First-principles data

compound & symmetry & method & remark & result \\
\hline
tetragonal AlInP2(001) [zincblende (100)]/tetragonal ZnSiAs2(100) heterostructure, lattice match 4 & - & r2SCAN+rVV10 & not checked against measurements & valence offset (film less substrate) -0.51 eV; conduction offset (film less substrate) -0.04 eV \\
RhPoCl & C2/m, #12 & r2SCAN+rVV10 & - & volume 24.2 Å³/atom \\
C34H26Co2N8O10 & P-1, #2 & HSE06 & - & theoretical least direct gap 3.96 eV \\
LaYSbTe & R3m, #160 & PBEsol & - & resistivity at 300 K 20.5 μΩ cm \\